formula  symmetry  method  remark  result
BaSe2  #141  r2SCAN+rVV10  -  unit cell volume (Z = 4) 394.3 Å³
NaBa3RhO6  #167  r2SCAN  -  unit cell volume (hexagonal axes) 1053 Å³; number of formula units Z 6; volume per atom 15.95 Å³
C3H7NO2  #2  r2SCAN+D3(BJ)  -  unit cell volume 230.8 Å³; number of formula units Z 2
CaZnAsI  R3m  PET-MAD-S 1.6+D3(BJ) (machine-learned potential)  doubtful: it relaxed to a cell whose proportions differ from the given one's by over 8%  unit cell volume (hexagonal axes, 12 atoms) 329.1 Å³
Ag7Cu3  #38  EAM (force field)  -  unit cell volume 310.3 Å³; number of atoms in the cell 20
RbCN  #160  HSE06  -  unit cell volume (hexagonal axes, Z = 3) 203.3 Å³
Sn2AlNbO6  #25  r2SCAN  -  unit cell volume 127.8 Å³; number of formula units Z 1
Mg2Zn2STe2Se  #6  r2SCAN  -  unit cell volume 214.1 Å³; number of formula units Z 1
Tl2Ac2CdSe5  #156  r2SCAN  -  unit cell volume (10 atoms) 334.9 Å³
MnSF  #156  r2SCAN+rVV10  not the ground state  unit cell volume (3 atoms) 48.11 Å³; volume per atom 16.04 Å³
ordered Ba0.5Ca0.5Au  #123  LAK  -  unit cell volume (4 atoms) 118.5 Å³
CN  #58  HSE06  -  unit cell volume 48.51 Å³; number of formula units Z 4
SrPbS2  #123  PBEsol  -  unit cell volume 104.3 Å³; number of formula units Z 1
TlCu(SeO4)(OH)  #11  r2SCAN+rVV10  -  unit cell volume (Z = 2) 238.3 Å³
BAs  #166  r2SCAN  -  unit cell volume (hexagonal axes) 166.5 Å³; number of atoms in the cell 12
KAsS2  #166  PBEsol  -  unit cell volume (hexagonal axes) 268.3 Å³; number of atoms in the cell 12